Formula  Space group  Method  Result
cubic Ag3NO4  P-43n  SevenNet-l3i5 (machine-learned potential)  unit cell volume 209.5 Å³; number of formula units Z 2; volume per atom 13.10 Å³
rhombohedral Ca3Mn2O8  R-3m  r²SCAN  unit cell volume (hexagonal axes) 485.2 Å³; number of formula units Z 3
monoclinic Ti2MoS5Se  Cm  rVV10  unit cell volume 351.6 Å³; number of formula units Z 2
monoclinic YSc4AlN6  C2  r²SCAN  unit cell volume 275.9 Å³; number of formula units Z 2
trigonal CaMg2BiP  P3m1  r²SCAN+rVV10  unit cell volume 126.8 Å³; number of formula units Z 1; volume per atom 25.35 Å³
rhombohedral RbHf4N5  R3m  r²SCAN  unit cell volume (hexagonal axes) 397.8 Å³; number of atoms in the cell 30
antifluorite K2Te  -  GGA-PBEsol  unit cell volume 527.3 Å³; number of formula units Z 4; volume per atom 43.94 Å³
orthorhombic Hf3Zr3Al2N2  Amm2  PET-OMat-S (machine-learned potential)  unit cell volume 343.3 Å³; number of atoms in the cell 20